Calculated properties

crystal; symmetry; system; theory; remark; result
Ba3PdIn2; C2/c; -; DFT-r2SCAN; -; formation energy -0.54 eV atom⁻¹
ordered ScSe0.2S0.8; No. 166; -; DFT-r2SCAN; -; electronic DOS at the Fermi energy 0.59 per eV per atom
ordered Bi2Se1.5S1.5; No. 26; N substitutional on S (N_S), 2a site at (0, 0.31, 0.87); DFT-HSE06; further charges may be stable; "(3+/+) defect level above the top of the valence band 0.67 eV; (3+/+) defect level below the bottom of the conduction band 1.01 eV; (+/−) defect level above the top of the valence band 0.77 eV; (+/−) defect level below the bottom of the conduction band 0.91 eV"
K3CuO2; No. 136; -; r²SCAN+U; -; bulk modulus B 35 GPa